Simulation summary

La6CoRuIn2 (Fm-3m) / DFT-r2SCAN / distance to the convex hull: 59 meV per atom / cohesive energy (E_coh): 4.30 eV atom⁻¹ / N(EF): 0.91 per eV per atom / unenhanced Sommerfeld coefficient γ: 21.6 mJ/(mol K²) / crystal density: 6.53 g/cm^3
Ta2NbP (Cmcm) / DFT-r2SCAN / distance to the convex hull: 13 meV per atom / cohesive energy (E_coh): 7.11 eV atom⁻¹ / N(EF): 0.41 per eV per atom / unenhanced Sommerfeld coefficient γ: 3.88 mJ/(mol K²) / crystal density: 12.29 g/cm^3 / ΔEf with SOC: -0.682 eV atom⁻¹
Y3Rh2IrIn3 (P-62m) / DFT-r2SCAN / distance to the convex hull: 21 meV per atom / cohesive energy (E_coh): 4.98 eV atom⁻¹ / N(EF): 0.59 per eV per atom / unenhanced Sommerfeld coefficient γ: 12.60 mJ/(mol K²) / crystal density: 8.77 g/cm^3 / ΔEf with SOC: -0.808 eV atom⁻¹
Au2HfGa (I4/mmm) / DFT-r2SCAN / distance to the convex hull: 97 meV per atom / cohesive energy (E_coh): 4.41 eV atom⁻¹ / N(EF): 0.41 per eV per atom / unenhanced Sommerfeld coefficient γ: 3.88 mJ/(mol K²) / crystal density: 14.92 g/cm^3 / ΔEf with SOC: -0.416 eV atom⁻¹
CeIr2B2C (I4/mmm) / DFT-r2SCAN / distance to the convex hull: 4 meV per atom / cohesive energy (E_coh): 7.05 eV atom⁻¹ / N(EF): 0.31 per eV per atom / unenhanced Sommerfeld coefficient γ: 4.38 mJ/(mol K²) / crystal density: 12.15 g/cm^3 / ΔEf with SOC: -0.678 eV atom⁻¹
Sc2PtAu (Fm-3m) / DFT-r2SCAN / distance to the convex hull: 18 meV per atom / cohesive energy (E_coh): 5.36 eV atom⁻¹ / N(EF): 0.61 per eV per atom / unenhanced Sommerfeld coefficient γ: 5.72 mJ/(mol K²) / crystal density: 10.81 g/cm^3 / ΔEf with SOC: -1.079 eV atom⁻¹
Mn3AlC2 (P63/mmc) / DFT-r2SCAN / distance to the convex hull: 50 meV per atom / cohesive energy (E_coh): 4.86 eV atom⁻¹ / N(EF): 0.18 per eV per atom / unenhanced Sommerfeld coefficient γ: 2.52 mJ/(mol K²) / crystal density: 5.69 g/cm^3
Sr2Pd3AgSb4 (P-4m2) / DFT-r2SCAN / distance to the convex hull: 13 meV per atom / cohesive energy (E_coh): 3.65 eV atom⁻¹ / N(EF): 0.38 per eV per atom / unenhanced Sommerfeld coefficient γ: 8.9 mJ/(mol K²) / crystal density: 7.53 g/cm^3 / ΔEf with SOC: -0.747 eV atom⁻¹
MgCo4Sn6 (I-42m) / DFT-r2SCAN / distance to the convex hull: 52 meV per atom / cohesive energy (E_coh): 3.64 eV atom⁻¹ / N(EF): 0.42 per eV per atom / unenhanced Sommerfeld coefficient γ: 10.8 mJ/(mol K²) / crystal density: 7.99 g/cm^3 / ΔEf with SOC: 0.018 eV atom⁻¹
EuNi5P3 (Cmcm) / DFT-r2SCAN / distance to the convex hull: 0.0 meV per atom / cohesive energy (E_coh): 4.77 eV atom⁻¹ / N(EF): 0.54 per eV per atom / unenhanced Sommerfeld coefficient γ: 11.43 mJ/(mol K²) / crystal density: 7.55 g/cm^3
PrCoGa (Pnma) / DFT-r2SCAN / distance to the convex hull: 90 meV per atom / N(EF): 0.55 per eV per atom / unenhanced Sommerfeld coefficient γ: 3.87 mJ/(mol K²) / crystal density: 7.52 g/cm^3 / net magnetic moment excluding 4f moments: 0.00 μB per formula unit
Y5RhAu2 (Pbam) / DFT-r2SCAN / distance to the convex hull: 19 meV per atom / cohesive energy (E_coh): 4.85 eV atom⁻¹ / N(EF): 0.80 per eV per atom / unenhanced Sommerfeld coefficient γ: 15.04 mJ/(mol K²) / crystal density: 7.74 g/cm^3 / ΔEf with SOC: -0.765 eV atom⁻¹
La4RhAgAu2 (R-3m) / DFT-r2SCAN / distance to the convex hull: 66 meV per atom / cohesive energy (E_coh): 4.53 eV atom⁻¹ / N(EF): 0.89 per eV per atom / unenhanced Sommerfeld coefficient γ: 16.72 mJ/(mol K²) / crystal density: 9.27 g/cm^3 / ΔEf with SOC: -0.678 eV atom⁻¹
SrIrB (Cmce) / DFT-r2SCAN / distance to the convex hull: 14 meV per atom / cohesive energy (E_coh): 5.63 eV atom⁻¹ / N(EF): 0.27 per eV per atom / unenhanced Sommerfeld coefficient γ: 1.92 mJ/(mol K²) / crystal density: 8.16 g/cm^3 / ΔEf with SOC: -0.581 eV atom⁻¹
monoclinic Nb6C5 / DFT-r2SCAN / distance to the convex hull: 0.0 meV per atom / cohesive energy (E_coh): 7.67 eV atom⁻¹ / N(EF): 0.36 per eV per atom / unenhanced Sommerfeld coefficient γ: 9.3 mJ/(mol K²) / crystal density: 7.63 g/cm^3
SrIrAl (Pbcm) / DFT-r2SCAN / distance to the convex hull: 83 meV per atom / cohesive energy (E_coh): 4.78 eV atom⁻¹ / N(EF): 0.38 per eV per atom / unenhanced Sommerfeld coefficient γ: 2.70 mJ/(mol K²) / crystal density: 7.65 g/cm^3 / ΔEf with SOC: -0.587 eV atom⁻¹
TiNi4As2 (P42/mnm) / DFT-r2SCAN / distance to the convex hull: 42 meV per atom / cohesive energy (E_coh): 4.58 eV atom⁻¹ / N(EF): 0.70 per eV per atom / unenhanced Sommerfeld coefficient γ: 11.55 mJ/(mol K²) / crystal density: 8.11 g/cm^3
Cs2TlAg2Br7 (I4/mmm) / r²SCAN+rVV10 / distance to the convex hull: 40 meV per atom / cohesive energy (E_coh): 2.77 eV atom⁻¹ / N(EF): 0.18 per eV per atom / unenhanced Sommerfeld coefficient γ: 5.0 mJ/(mol K²) / crystal density: 5.22 g/cm^3 / ΔEf with SOC: -1.030 eV atom⁻¹
In3Te2 (R-3m) / r²SCAN+rVV10 / distance to the convex hull: 15 meV per atom / cohesive energy (E_coh): 2.93 eV atom⁻¹ / N(EF): 0.33 per eV per atom / unenhanced Sommerfeld coefficient γ: 3.85 mJ/(mol K²) / crystal density: 6.61 g/cm^3 / ΔEf with SOC: -0.331 eV atom⁻¹
La3Ni2Sn3 (Cmcm) / DFT-r2SCAN / distance to the convex hull: 19 meV per atom / cohesive energy (E_coh): 4.56 eV atom⁻¹ / N(EF): 0.42 per eV per atom / unenhanced Sommerfeld coefficient γ: 7.84 mJ/(mol K²) / crystal density: 7.34 g/cm^3 / ΔEf with SOC: -0.704 eV atom⁻¹
Ba6RhAu (C2/m) / r²SCAN+rVV10 / distance to the convex hull: 4 meV per atom / cohesive energy (E_coh): 3.18 eV atom⁻¹ / N(EF): 0.71 per eV per atom / unenhanced Sommerfeld coefficient γ: 13.36 mJ/(mol K²) / crystal density: 4.71 g/cm^3 / ΔEf with SOC: -0.302 eV atom⁻¹
AgRuSbO6 (C2/c) / DFT-r2SCAN / distance to the convex hull: 50 meV per atom / cohesive energy (E_coh): 4.19 eV atom⁻¹ / N(EF): 0.03 per eV per atom / unenhanced Sommerfeld coefficient γ: 0.54 mJ/(mol K²) / crystal density: 6.32 g/cm^3 / ΔEf with SOC: -0.988 eV atom⁻¹
MnCo4Ga3 (Pmmm) / DFT-r2SCAN / distance to the convex hull: 8 meV per atom / cohesive energy (E_coh): 4.04 eV atom⁻¹ / N(EF): 0.35 per eV per atom / unenhanced Sommerfeld coefficient γ: 6.56 mJ/(mol K²) / crystal density: 8.83 g/cm^3
Rb3Mn2InCl9 (P-3m1) / r²SCAN+U+rVV10 / distance to the convex hull: 53 meV per atom / N(EF): 0.13 per eV per atom / unenhanced Sommerfeld coefficient γ: 4.5 mJ/(mol K²) / crystal density: 3.28 g/cm^3
CsMnN2 (Cmce) / DFT-r2SCAN / distance to the convex hull: 38 meV per atom / cohesive energy (E_coh): 3.74 eV atom⁻¹ / N(EF): 0.24 per eV per atom / unenhanced Sommerfeld coefficient γ: 2.28 mJ/(mol K²) / crystal density: 4.73 g/cm^3
Ni14RuIr (Amm2) / DFT-r2SCAN / distance to the convex hull: 58 meV per atom / cohesive energy (E_coh): 4.86 eV atom⁻¹ / N(EF): 1.16 per eV per atom / unenhanced Sommerfeld coefficient γ: 43.7 mJ/(mol K²) / crystal density: 10.43 g/cm^3 / ΔEf with SOC: 0.049 eV atom⁻¹
BaSrGe3 (Cmcm) / DFT-r2SCAN / distance to the convex hull: 53 meV per atom / cohesive energy (E_coh): 3.71 eV atom⁻¹ / N(EF): 0.56 per eV per atom / unenhanced Sommerfeld coefficient γ: 6.55 mJ/(mol K²) / crystal density: 5.12 g/cm^3
La6GeSe3S2 (C2/m) / r²SCAN+rVV10 / distance to the convex hull: 20 meV per atom / cohesive energy (E_coh): 5.79 eV atom⁻¹ / N(EF): 0.41 per eV per atom / unenhanced Sommerfeld coefficient γ: 11.5 mJ/(mol K²) / crystal density: 6.04 g/cm^3
Cu12GaSi3 (P4/mmm) / DFT-r2SCAN / distance to the convex hull: 30 meV per atom / cohesive energy (E_coh): 4.03 eV atom⁻¹ / N(EF): 0.26 per eV per atom / unenhanced Sommerfeld coefficient γ: 9.9 mJ/(mol K²) / crystal density: 8.10 g/cm^3
FePdAu (Cmcm) / DFT-r2SCAN / distance to the convex hull: 61 meV per atom / cohesive energy (E_coh): 4.11 eV atom⁻¹ / N(EF): 0.69 per eV per atom / unenhanced Sommerfeld coefficient γ: 4.86 mJ/(mol K²) / crystal density: 13.22 g/cm^3 / ΔEf with SOC: -0.060 eV atom⁻¹
SrPu3V4O16 (P-4m2) / r²SCAN+U / distance to the convex hull: 0.0 meV per atom / N(EF): 0.47 per eV per atom / unenhanced Sommerfeld coefficient γ: 26.4 mJ/(mol K²) / crystal density: 6.17 g/cm^3 / DOS at the Fermi level (SOC included): 0.50 per eV per atom
AuIn2Ga2 (P4/mbm) / DFT-r2SCAN / distance to the convex hull: 153 meV per atom / cohesive energy (E_coh): 2.81 eV atom⁻¹ / N(EF): 0.38 per eV per atom / unenhanced Sommerfeld coefficient γ: 4.50 mJ/(mol K²) / crystal density: 8.82 g/cm^3 / ΔEf with SOC: -0.038 eV atom⁻¹